First-principles data

With Boltzmann equation in the hybrid HSE06, we obtain for BaSc₂F₈ (barium scandium fluoride) (No. 12) (temperature: 300) an orientationally averaged κph at T = 300 K from the BTE with HSE06 force constants of 2.47 W m⁻¹ K⁻¹, a min. principal κL (300 K, BTE, HSE06) of 2.07 W m⁻¹ K⁻¹, a ratio of maximum to minimum directional lattice thermal conductivity at 300 K from the Boltzmann transport equation with HSE06 of 1.42, an average phonon broadening relative to mode frequency at 300 K from the BTE with the HSE06 hybrid functional of 5.40 % and a HSE06 BTE fraction of phonon thermal conductivity arising from intermode tunneling at 300 K of 28.00 %.
With Boltzmann equation in the hybrid HSE06, we obtain for ordered ZnSe₀.₂₅S₀.₇₅ (No. 215) (temperature: 300) an orientationally averaged κph at T = 300 K from the BTE with HSE06 force constants of 20.14 W m⁻¹ K⁻¹, a smallest principal value of the lattice thermal conductivity tensor at 300 K (HSE06) of 20.0 W m⁻¹ K⁻¹, a ratio of maximum to minimum directional lattice thermal conductivity at 300 K from the Boltzmann transport equation with HSE06 of 1.00, an average phonon broadening relative to mode frequency at 300 K from the BTE with the HSE06 hybrid functional of 1.61 % and a HSE06 BTE fraction of phonon thermal conductivity arising from intermode tunneling at 300 K of 1.08 %.